Crystal	Space group	System	Method	Remark	Result
C₂H₆BiN₉OS	P1̄, triclinic	mobile electrons	r²SCAN with spin–orbit coupling	-	900 K Seebeck coefficient when doped to 1e+18 carriers per cubic centimeter -739 μV/K; 900 K Seebeck coefficient when doped to 1e+19 carriers per cubic centimeter -540 μV/K; 900 K Seebeck coefficient when doped to 1e+20 carriers per cubic centimeter -341 μV/K; 900 K Seebeck coefficient when doped to 1e+21 carriers per cubic centimeter -135 μV/K
sinhalite (MgAlBO₄)	-	mobile holes (h⁺)	r²SCAN with spin–orbit coupling	-	900 K Seebeck coefficient when doped to 1e+18 carriers per cubic centimeter 826 μV/K; 900 K Seebeck coefficient when doped to 1e+19 carriers per cubic centimeter 628 μV/K; 900 K Seebeck coefficient when doped to 1e+20 carriers per cubic centimeter 430 μV/K; 900 K Seebeck coefficient when doped to 1e+21 carriers per cubic centimeter 234 μV/K
β-tin(II) tetraborate	-	mobile electrons	HSE06 with spin–orbit coupling	-	900 K Seebeck coefficient when doped to 1e+18 carriers per cubic centimeter -586 μV/K; 900 K Seebeck coefficient when doped to 1e+19 carriers per cubic centimeter -388 μV/K; 900 K Seebeck coefficient when doped to 1e+20 carriers per cubic centimeter -200 μV/K; 900 K Seebeck coefficient when doped to 1e+21 carriers per cubic centimeter -53 μV/K
Li₃LaBi₂	P3̄m1, trigonal	mobile electrons	r²SCAN with spin–orbit coupling	The undoped crystal's own electrons and holes change the coefficient by 10 μV/K or more up to 10¹⁹ per cm³ at 300 K, up to 10²⁰ at 600 K and up to 10²⁰ at 900 K, and the second set's often at heavier doping and lower temperature too. Those values hang on the overlap, and on giving electrons and holes the same relaxation time. r2SCAN can close a real gap. HSE06 gives these bands no gap	900 K Seebeck coefficient when doped to 1e+18 carriers per cubic centimeter -7 μV/K; 900 K Seebeck coefficient when doped to 1e+19 carriers per cubic centimeter -17 μV/K; 900 K Seebeck coefficient when doped to 1e+20 carriers per cubic centimeter -95 μV/K; 900 K Seebeck coefficient when doped to 1e+21 carriers per cubic centimeter -116 μV/K
MgTi₂O₅ (magnesium dititanate)	Cmc2₁, orthorhombic	mobile electrons	HSE06 with spin–orbit coupling	-	900 K Seebeck coefficient when doped to 1e+18 carriers per cubic centimeter -786 μV/K; 900 K Seebeck coefficient when doped to 1e+19 carriers per cubic centimeter -587 μV/K; 900 K Seebeck coefficient when doped to 1e+20 carriers per cubic centimeter -389 μV/K; 900 K Seebeck coefficient when doped to 1e+21 carriers per cubic centimeter -195 μV/K
baddeleyite-type titanium(IV) oxide	P2₁/c, monoclinic	mobile holes (h⁺)	r²SCAN with spin–orbit coupling	-	900 K Seebeck coefficient when doped to 1e+18 carriers per cubic centimeter 806 μV/K; 900 K Seebeck coefficient when doped to 1e+19 carriers per cubic centimeter 608 μV/K; 900 K Seebeck coefficient when doped to 1e+20 carriers per cubic centimeter 410 μV/K; 900 K Seebeck coefficient when doped to 1e+21 carriers per cubic centimeter 216 μV/K
Bi₂MgTe₄	R3̄m, rhombohedral	mobile electrons	HSE06 with spin–orbit coupling	-	900 K Seebeck coefficient when doped to 1e+18 carriers per cubic centimeter -95 μV/K; 900 K Seebeck coefficient when doped to 1e+19 carriers per cubic centimeter -157 μV/K; 900 K Seebeck coefficient when doped to 1e+20 carriers per cubic centimeter -138 μV/K
NASICON-type BaTi₄(PO₄)₆	-	mobile holes (h⁺)	HSE06 with spin–orbit coupling	The holes are so heavy that they may hop rather than move in bands, which the calculation assumes	900 K Seebeck coefficient when doped to 1e+18 carriers per cubic centimeter 855 μV/K; 900 K Seebeck coefficient when doped to 1e+19 carriers per cubic centimeter 656 μV/K; 900 K Seebeck coefficient when doped to 1e+20 carriers per cubic centimeter 458 μV/K; 900 K Seebeck coefficient when doped to 1e+21 carriers per cubic centimeter 260 μV/K
HgCdS2	Pmn21	holes	HSE06 with spin–orbit coupling	-	900 K Seebeck coefficient when doped to 1e+18 carriers per cubic centimeter 706 μV/K; 900 K Seebeck coefficient when doped to 1e+19 carriers per cubic centimeter 510 μV/K; 900 K Seebeck coefficient when doped to 1e+20 carriers per cubic centimeter 317 μV/K; 900 K Seebeck coefficient when doped to 1e+21 carriers per cubic centimeter 143 μV/K
BaSi2	P4332	holes	HSE06 with spin–orbit coupling	-	900 K Seebeck coefficient when doped to 1e+18 carriers per cubic centimeter 157 μV/K; 900 K Seebeck coefficient when doped to 1e+19 carriers per cubic centimeter 187 μV/K; 900 K Seebeck coefficient when doped to 1e+20 carriers per cubic centimeter 211 μV/K; 900 K Seebeck coefficient when doped to 1e+21 carriers per cubic centimeter 63 μV/K
Mg(AsF₆)₂ (magnesium hexafluoroarsenate)	P1̄, triclinic	mobile electrons	r²SCAN with spin–orbit coupling	-	900 K Seebeck coefficient when doped to 1e+18 carriers per cubic centimeter -628 μV/K; 900 K Seebeck coefficient when doped to 1e+19 carriers per cubic centimeter -430 μV/K; 900 K Seebeck coefficient when doped to 1e+20 carriers per cubic centimeter -237 μV/K; 900 K Seebeck coefficient when doped to 1e+21 carriers per cubic centimeter -77 μV/K
CaMgGe	P-62m	holes	r²SCAN with spin–orbit coupling	The undoped crystal's own electrons and holes change the coefficient by 10 μV/K or more up to 10¹⁸ per cm³ at 300 K, up to 10¹⁹ at 600 K and up to 10²⁰ at 900 K, and the second set's often at heavier doping and lower temperature too. Those values, of which some even have their sign reversed, hang on the gap, and on giving electrons and holes the same relaxation time. r2SCAN usually makes a gap too narrow. HSE06 gives these bands a gap of 0.24 eV	900 K Seebeck coefficient when doped to 1e+18 carriers per cubic centimeter -68 μV/K; 900 K Seebeck coefficient when doped to 1e+19 carriers per cubic centimeter 8 μV/K; 900 K Seebeck coefficient when doped to 1e+20 carriers per cubic centimeter 174 μV/K; 900 K Seebeck coefficient when doped to 1e+21 carriers per cubic centimeter 100 μV/K
C4H12CaO10	P-1	electrons	HSE06 with spin–orbit coupling	The electrons are so heavy that they may hop rather than move in bands, which the calculation assumes	900 K Seebeck coefficient when doped to 1e+18 carriers per cubic centimeter -772 μV/K; 900 K Seebeck coefficient when doped to 1e+19 carriers per cubic centimeter -573 μV/K; 900 K Seebeck coefficient when doped to 1e+20 carriers per cubic centimeter -375 μV/K; 900 K Seebeck coefficient when doped to 1e+21 carriers per cubic centimeter -174 μV/K
Sr₂TaO₃N	Cmcm, orthorhombic	mobile electrons	HSE06 with spin–orbit coupling	-	900 K Seebeck coefficient when doped to 1e+18 carriers per cubic centimeter -577 μV/K; 900 K Seebeck coefficient when doped to 1e+19 carriers per cubic centimeter -379 μV/K; 900 K Seebeck coefficient when doped to 1e+20 carriers per cubic centimeter -182 μV/K
CaV₂O₆ (calcium metavanadate)	C2/m, monoclinic	mobile electrons	HSE06 with spin–orbit coupling	The electrons are so heavy that they may hop rather than move in bands, which the calculation assumes	900 K Seebeck coefficient when doped to 1e+18 carriers per cubic centimeter -896 μV/K; 900 K Seebeck coefficient when doped to 1e+19 carriers per cubic centimeter -697 μV/K; 900 K Seebeck coefficient when doped to 1e+20 carriers per cubic centimeter -499 μV/K; 900 K Seebeck coefficient when doped to 1e+21 carriers per cubic centimeter -299 μV/K
tetragonal barium dioxide	-	mobile holes (h⁺)	HSE06 with spin–orbit coupling	-	900 K Seebeck coefficient when doped to 1e+18 carriers per cubic centimeter 901 μV/K; 900 K Seebeck coefficient when doped to 1e+19 carriers per cubic centimeter 703 μV/K; 900 K Seebeck coefficient when doped to 1e+20 carriers per cubic centimeter 505 μV/K; 900 K Seebeck coefficient when doped to 1e+21 carriers per cubic centimeter 310 μV/K
MgHg3Te4	P-43m	electrons	r²SCAN with spin–orbit coupling	The undoped crystal's own electrons and holes change the coefficient by 10 μV/K or more up to 10¹⁸ per cm³ at 600 K and up to 10¹⁸ at 900 K, and the second set's often at heavier doping and lower temperature too. Those values hang on the gap, and on giving electrons and holes the same relaxation time. r2SCAN usually makes a gap too narrow. HSE06 gives these bands a gap of 0.48 eV	900 K Seebeck coefficient when doped to 1e+18 carriers per cubic centimeter -105 μV/K; 900 K Seebeck coefficient when doped to 1e+19 carriers per cubic centimeter -114 μV/K
CuBe₂GaSe₄	I4̄2m, tetragonal	mobile electrons	HSE06 with spin–orbit coupling	-	900 K Seebeck coefficient when doped to 1e+18 carriers per cubic centimeter -653 μV/K; 900 K Seebeck coefficient when doped to 1e+19 carriers per cubic centimeter -456 μV/K; 900 K Seebeck coefficient when doped to 1e+20 carriers per cubic centimeter -271 μV/K; 900 K Seebeck coefficient when doped to 1e+21 carriers per cubic centimeter -126 μV/K
antiperovskite Sr₃PbO	-	mobile electrons	HSE06 with spin–orbit coupling	-	900 K Seebeck coefficient when doped to 1e+18 carriers per cubic centimeter 40 μV/K; 900 K Seebeck coefficient when doped to 1e+19 carriers per cubic centimeter 10 μV/K; 900 K Seebeck coefficient when doped to 1e+20 carriers per cubic centimeter -122 μV/K
Ba2PbUO6	Fm-3m	holes	HSE06 with spin–orbit coupling	-	900 K Seebeck coefficient when doped to 1e+18 carriers per cubic centimeter 811 μV/K; 900 K Seebeck coefficient when doped to 1e+19 carriers per cubic centimeter 613 μV/K; 900 K Seebeck coefficient when doped to 1e+20 carriers per cubic centimeter 414 μV/K; 900 K Seebeck coefficient when doped to 1e+21 carriers per cubic centimeter 215 μV/K
Ba₃InRhO₆	R3̄c, rhombohedral	mobile electrons	r²SCAN with spin–orbit coupling	-	900 K Seebeck coefficient when doped to 1e+18 carriers per cubic centimeter -608 μV/K; 900 K Seebeck coefficient when doped to 1e+19 carriers per cubic centimeter -412 μV/K; 900 K Seebeck coefficient when doped to 1e+20 carriers per cubic centimeter -230 μV/K; 900 K Seebeck coefficient when doped to 1e+21 carriers per cubic centimeter -115 μV/K
C₈H₁₀K₂N₂Zn	C2/c, monoclinic	mobile holes (h⁺)	r²SCAN with spin–orbit coupling	-	900 K Seebeck coefficient when doped to 1e+18 carriers per cubic centimeter 736 μV/K; 900 K Seebeck coefficient when doped to 1e+19 carriers per cubic centimeter 538 μV/K; 900 K Seebeck coefficient when doped to 1e+20 carriers per cubic centimeter 339 μV/K; 900 K Seebeck coefficient when doped to 1e+21 carriers per cubic centimeter 138 μV/K
beta-yttrium sulfofluoride	-	mobile electrons	HSE06 with spin–orbit coupling	-	900 K Seebeck coefficient when doped to 1e+18 carriers per cubic centimeter -706 μV/K; 900 K Seebeck coefficient when doped to 1e+19 carriers per cubic centimeter -508 μV/K; 900 K Seebeck coefficient when doped to 1e+20 carriers per cubic centimeter -312 μV/K; 900 K Seebeck coefficient when doped to 1e+21 carriers per cubic centimeter -137 μV/K
ScInSe₃	Cmc2₁, orthorhombic	mobile holes (h⁺)	HSE06 with spin–orbit coupling	-	900 K Seebeck coefficient when doped to 1e+18 carriers per cubic centimeter 614 μV/K; 900 K Seebeck coefficient when doped to 1e+19 carriers per cubic centimeter 421 μV/K; 900 K Seebeck coefficient when doped to 1e+20 carriers per cubic centimeter 233 μV/K; 900 K Seebeck coefficient when doped to 1e+21 carriers per cubic centimeter 94 μV/K